DFT results

Formula & Space group & System & Theory & Remark & Result \\
\hline
B$_{12}$Mg & Fm$\bar{3}$m & - & r2SCAN meta-GGA & - & bulk modulus 209 GPa \\
Ge$_6$Rh$_4$Y & I$\bar{4}$2m & - & r2SCAN meta-GGA & - & principal EFG component V$_{zz}$ at the Y site 11.1 ×10²¹ V/m²; asymmetry parameter η of the Y EFG tensor 0.00; principal EFG component V$_{zz}$ at the Rh site -4.27 ×10²¹ V/m²; asymmetry parameter η of the Rh EFG tensor 0.44 \\
BiPdPt$_2$ & Imma & - & r2SCAN meta-GGA & - & real part of the dielectric constant at a wavelength of 633 nm -0.78; imaginary part of the relative permittivity at 633 nm 32 \\
GeMg$_4$Si & P4/mmm & electron transport & r2SCAN with spin–orbit coupling & The undoped crystal's own electrons and holes change the coefficient by 10 μV/K or more up to 10¹⁹ per cm³ at 600 K and up to 10¹⁹ at 900 K, and the second set's often at heavier doping and lower temperature too. Those values hang on the gap, and on giving electrons and holes the same relaxation time. r2SCAN usually makes a gap too narrow. HSE06 gives these bands a gap of 0.39 eV & maximum power factor divided by relaxation time at 300 K with a Seebeck coefficient magnitude of at least 100 μV/K 3.4 ×10¹⁰ W/(m K² s); maximum power factor divided by relaxation time at 600 K with a Seebeck coefficient magnitude of at least 100 μV/K 21 ×10¹⁰ W/(m K² s) \\